{"compound": "Ba₂SrSO₆", "space_group": "Fm-3m", "method": "DFT (LDA)", "cell volume [Å³]": 525.9, "number of formula units Z": 4}
{"compound": "RhCo₂CuAl₂", "space_group": "P-4m2", "method": "DFT-PBEsol", "cell volume (Z = 2) [Å³]": 178.3, "volume per atom [Å³]": 14.85}
{"compound": "HfFeGe", "space_group": "P4/nmm", "method": "MACE-MPA-0 (machine-learned potential)", "cell volume [Å³]": 94.25, "number of atoms in the cell": 6}
{"compound": "LiGd₂ZnAl₂", "space_group": "C2/m", "method": "DFT-r2SCAN", "cell volume (Z = 2) [Å³]": 244.8}
{"compound": "Rb4Y3NpS8", "space_group": "R-3m", "method": "r2SCAN+rVV10", "cell volume (hexagonal axes, 48 atoms) [Å³]": 1315}
{"compound": "CuPd₃O₄", "space_group": "Pmna", "method": "r2SCAN+U", "cell volume (Z = 2) [Å³]": 192.6}
{"compound": "Mg3Ni3Fe2O9", "space_group": "P31m", "method": "r2SCAN+U", "cell volume [Å³]": 165.2, "number of formula units Z": 1}
{"compound": "Si₆Sn₃Ge₂C", "space_group": "P3", "method": "DFT-r2SCAN", "cell volume [Å³]": 259.3, "number of atoms in the cell": 12, "volume per atom [Å³]": 21.61}
{"compound": "Ca₂YBiO₆", "space_group": "R3", "method": "DFT-r2SCAN", "cell volume (hexagonal axes, Z = 3) [Å³]": 427.8}
{"compound": "Na2YCuI5Br", "space_group": "P1", "method": "r2SCAN+D3(BJ)-ATM", "cell volume [Å³]": 356.2, "number of atoms in the cell": 10}
{"compound": "VGe", "space_group": "P213", "method": "HISS", "cell volume [Å³]": 109.9, "number of atoms in the cell": 8}
{"compound": "Na2LiCu3C6", "space_group": "R32", "method": "PET-OMat-S+D3(BJ) (machine-learned potential)", "cell volume (hexagonal axes, 36 atoms) [Å³]": 623.2, "volume per atom [Å³]": 17.31}